When a cubic Ag(110)/tetragonal AlInP2(100) [zincblende (110)] stack is calculated with r2SCAN+rVV10, the shortest distance across is 2.49 Å and the interface dipole is -0.611 eV.
We ran r2SCAN+rVV10 on a cubic Al(100)/monoclinic ZrSe3(001) stack and found that its shortest distance across is 2.58 Å and its interface dipole is -0.620 eV.